Calculated properties

At the r2SCAN level, F6 Si1 Zn1 (R-3) (600 K) shows a lattice thermal conductivity (a) of 2.3 W/(m K), a lattice thermal conductivity (b) of 2.3 W/(m K) and a lattice thermal conductivity (c) of 3.1 W/(m K).
According to HSE06+D3(BJ), VCl2 (C2/m) has a computed band gap of 4.10 eV.
At the r²SCAN+U level, Mg1 Ni1 O9 P2 V1 (Pnma) shows a hole mass (along b) of 4.2 m_e.
According to r2SCAN, La4Pd3Sn (Pmm2) has a states at the Fermi level per eV per atom of its element (La 5d) of 0.86, a states at the Fermi level per eV per atom of its element (La 4f) of 0.088, a states at the Fermi level per eV per atom of its element (Pd 4d) of 0.093, a states at the Fermi level per eV per atom of its element (Sn 5s) of 0.021 and a states at the Fermi level per eV per atom of its element (Sn 5p) of 0.26.
At the r²SCAN+rVV10 with HSE06 band edges level, SiO2(01-11) (P3221)/BaF2(110) (Fm-3m) shows a valence offset (film less substrate) of 0.848 eV and a conduction offset (film less substrate) of -0.123 eV.
At the r²SCAN+rVV10 level, ordered BaAs0.5P0.5 (Cm) (600 K) shows a lattice thermal conductivity within one 100 nm grain (a) of 1.3 W/(m K), a lattice thermal conductivity within one 100 nm grain (b) of 1.3 W/(m K) and a lattice thermal conductivity within one 100 nm grain (c) of 0.80 W/(m K).
At the HSE06 level, the (0001) surface of F2 O6 P2 Pt1 (P-3) (F termination above P, from the bulk band edges) shows a surface electron affinity of 4.61 eV.
At the r2SCAN level, Eu1 Sn3 (Pm-3m) (remark: metallic, and in good metals electrons carry most of the heat) shows a bulk over shear modulus of 1.67, a longitudinal sound speed of 3.42 km/s, a transverse sound speed of 1.98 km/s, a mean sound speed of 2.19 km/s, a Debye temperature of 218 K and a minimum lattice thermal conductivity of 0.46 W/(m K).
At the PBEsol level, Au1 Ba2 Li1 O4 (P4/mmm) shows a mean electron effective mass of 0.36 m_e.
At the r²SCAN+rVV10 shifted to the HSE06 gap level, Br5 La1 Pm1 (P21/m) shows a refractive index at long wavelengths of 2.35, an electronic permittivity of 5.54, a refractive index at 589 nm of 2.23, a birefringence at long wavelengths of 0.374, a birefringence at 589 nm of 0.284 and an onset of direct absorption at 1 per μm of 1.10 eV.
At the PBEsol level, ordered SnSb0.5As0.5 (R-3m) shows a formation energy of -0.04 eV/atom.
According to r²SCAN+rVV10, Ag2 Cd1 S1 Se3 Si1 (Cm) has an electron density of states mass of 0.15 m_e, an effective density of conduction states at 300 K of 1.5e+18 per cm³, a distance to the next conduction band of 1.58 eV, a hole mass of 0.88 m_e, a hole density of states mass of 1.5 m_e and an effective density of valence states at 300 K of 4.6e+19 per cm³.
According to r²SCAN with spin–orbit coupling, p-type carriers in Ba1 Sr2 Te3 (P-3m1) has a highest power factor over relaxation time (300 K) of 5.7 ×10¹⁰ W/(m K² s) and a highest power factor over relaxation time (600 K) of 14 ×10¹⁰ W/(m K² s).
At the r2SCAN level, Ba1 Cu2 P2 Sr1 (P-3m1) shows a nearest neighbours (Cu–P) of 2.39 Å, a nearest neighbours (Sr–P) of 3.19 Å and a nearest neighbours (Ba–Cu) of 3.33 Å.
According to r²SCAN with spin–orbit coupling, HgCd2Te2Se (Cmc21) (remark: The undoped crystal's own electrons and holes change the coefficient by 10 μV/K or more up to 10¹⁸ per cm³ at 600 K and up to 10¹⁹ at 900 K, and the second set's often at heavier doping and lower temperature too. Those values, of which some even have their sign reversed, hang on the gap, and on giving electrons and holes the same relaxation time. r2SCAN usually makes a gap too narrow. HSE06 gives these bands a gap of 0.78 eV) has a undoped Seebeck coefficient (300 K) of -616 μV/K, a undoped Seebeck coefficient (600 K) of -309 μV/K and a undoped Seebeck coefficient (900 K) of -209 μV/K.
At the r2SCAN level, Y2ScGa9 (P4/mmm) shows a width of hyperbolic range of 0.00 eV and a mean interband ε2 from 800 to 2500 nm of 33.
At the r2SCAN level, Mn4Co3 (R-3) shows a resistivity times mean free path along worst axis of 19.3 ×10⁻¹⁶ Ω m² and a spin polarisation of current of 71 %.
According to r2SCAN, Mg5 N5 V1 (Pbcm) has a net magnetic moment of 0.00 μB/atom.
According to r2SCAN, Al1 Co6 Si1 (P4/mmm) has a largest atomic moment of 1.96 μB, a magnetisation of 1.20 T, a size of the spin polarisation at Fermi level of 21 % and a lead of parallel spins over the best other order of 147 meV per magnetic atom.
At the r2SCAN level, Ce2 Os3 U1 (R-3m) shows a computed band gap with spin-orbit coupling of 0.00 eV.
At the r2SCAN level, Al2 Mn1 Rh1 (P4/mmm) shows an elastic constant (C11) of 266 GPa, an elastic constant (C12) of 46.9 GPa, an elastic constant (C13) of 97.5 GPa, an elastic constant (C33) of 168 GPa, an elastic constant (C44) of 129 GPa and an elastic constant (C66) of 104 GPa.
At the r2SCAN level, Fe5 Ga1 Ti4 (P4/mmm) shows a volume of 12.5 Å³/atom.
According to r²SCAN+rVV10, Mn1 P5 Sc3 Ti1 (P3m1) has a largest atomic moment of 3.74 μB, a magnetisation of 0.00 T, a size of the spin polarisation at Fermi level of 0.00 % and a lead of parallel spins over the best other order of -136 meV per magnetic atom.
According to r2SCAN, La2ScIn (I4/mmm) has an interband ε2 (3 eV) of 10 and an interband ε2 (5 eV) of 5.2.
According to r2SCAN, Mo1 Nb1 Pt6 (Pmm2) has a reflectance (450 nm) of 62 %, a reflectance (550 nm) of 61 %, a reflectance (633 nm) of 59 % and a reflectance (650 nm) of 59 %.
At the SevenNet-l3i5+D3(BJ) (machine-learned potential) level, Ga4SnBi2Se (I-42m) shows a volume of 29.6 Å³/atom.
According to PBEsol+DMFT, Al3 Nb1 Ni2 (P4/mmm) has a largest lasting moment of a d shell in the paramagnet of 0.060 μB, a largest instantaneous moment of a d shell of 1.715 μB and a mass enhancement of the quasiparticles of 1.134.
According to r²SCAN shifted to the HSE06 gap, La2 O4 Si1 Te1 (Pbcm) has an onset of direct absorption at 1 per μm of 3.20 eV, a computed onset above band gap of 0.08 eV, an onset of direct absorption at 10 per μm of 3.34 eV, a direct absorption at 589 nm of 0.00 per μm and an efficiency of an ideal solar cell 0.5 μm thick by direct absorption of 2.9 %.
According to r²SCAN+rVV10, Se1 Sn2 Te2 (R-3m) has a nearest neighbours (Sn–Te) of 2.93 Å and a nearest neighbours (Sn–Se) of 2.98 Å.
At the r²SCAN+rVV10 level, LaMg3As3 (P63/mmc) shows a mean Bader charge (La) of 1.68 e, a mean Bader charge (Mg) of 1.60 e and a mean Bader charge (As) of -2.16 e.
At the r2SCAN level, hexagonal V5Si3 shows a rms displacement along one axis at 0 K (V) of 0.039 Å and a rms displacement along one axis at 0 K (Si) of 0.045 Å.
At the r2SCAN level, LaCoNi4 (Cmmm) shows a magnetisation of 0.44 T.